orthorhombic PbSiO4 (space group Cmmm) by PBEsol -> conventional cell volume (Z = 2) 129.8 Å³
orthorhombic strontium cadmium sulfide (Sr2CdS3) (space group Immm) by TM -> volume of the unit cell 297.3 Å³, number of atoms in the cell 12, volume per atom 24.77 Å³
cubic Ag3Pb intermetallic (space group Fm-3m) by rSCAN -> unit cell volume 321.3 Å³, number of atoms in the cell 16
Ge7C (space group Pm) by r2SCAN -> unit cell volume 158.4 Å³, number of atoms in the cell 8
orthorhombic lanthanum gallium telluride (La3GaTe2) (space group Fddd) by r2SCAN+rVV10 -> unit cell volume 3184 Å³, number of atoms in the cell 96
cubic strontium disilicide by rVV10 -> volume of the conventional unit cell (12 atoms) 285.8 Å³
triclinic aluminum indium selenide (Al3InSe10) (space group P1) by HSE06+D3 -> volume of the unit cell 372.8 Å³, number of atoms in the cell 14, volume per atom 26.63 Å³
rhombohedral Sc2RuCo3 intermetallic (space group R-3m) by HSE06 -> cell volume V (hexagonal axes, 18 atoms) 273.4 Å³, volume per atom 15.19 Å³